First-principles data

crystal	space group	functional	share of polar phonons in the pure crystal's scattering of holes at 600 K [%]	ratio of the best axis's peak power factor with holes at 600 K by AMSET to the worst axis's at that doping	peak power factor with holes at 600 K by AMSET along the best axis [μW/(cm K²)]	conductivity with 10¹⁹ holes per cm³ at 600 K by AMSET [S/cm]	mobility with 10¹⁹ holes per cm³ at 600 K by AMSET [cm²/(V s)]
RbKTe	No. 129	AMSET without the carriers' screening of phonons (r²SCAN's bands fitted to HSE06's, with spin-orbit coupling)	98	39.9	1.4	1	1